At the PET-MAD-S 1.6 (machine-learned potential) level, AlGaSe₃ [R-3c] shows a volume of the conventional unit cell (hexagonal axes) of 666.3 Å³, a number of formula units Z of 6 and a volume per atom of 22.21 Å³.

According to MACE-MPA-0 (machine-learned potential), CrVO4-type VFeO₄ has a cell volume V of 304.8 Å³ and a number of atoms in the cell of 24.

At the EAM (force field) level, Pd3Pt2Ni3 [R3m] shows a volume of the unit cell (hexagonal axes, 24 atoms) of 321.4 Å³ and a volume per atom of 13.39 Å³.

According to GGA-PBEsol, AuNi₆Rh [P4/mmm] has a conventional cell volume (Z = 1) of 93.55 Å³ and a volume per atom of 11.69 Å³.

According to rigid-ion Morse (force field), SnZrBa₂O₆ [I4/m] has a volume of the conventional unit cell of 287.9 Å³, a number of formula units Z of 2 and a volume per atom of 14.40 Å³.

According to HSE06 hybrid DFT, UPt4B [P6/mmm] has a unit cell volume (12 atoms) of 193.0 Å³.

According to r2SCAN meta-GGA, Fe8Al [I4/mmm] has a unit cell volume of 215.0 Å³ and a number of atoms in the cell of 18.

According to GGA-PBEsol, BaPbW2O6 [Fm-3m] has a conventional cell volume (Z = 4) of 512.4 Å³.

At the PET-OMat-S (machine-learned potential) level, Zn₃Hg₃S₄Te₂ [P3m1] shows a unit cell volume (Z = 1) of 315.8 Å³.

According to BLYP, MgCs₂I₄ [I4/mmm] has a unit cell volume of 731.2 Å³ and a number of atoms in the cell of 14.

According to MACE-MPA-0 (machine-learned potential), BAl3N4 [Cm] has a unit cell volume of 151.4 Å³ and a number of atoms in the cell of 16.

According to r2SCAN meta-GGA, K₃RbSi₈ [P6/mmm] has a unit cell volume of 307.4 Å³ and a number of formula units Z of 1.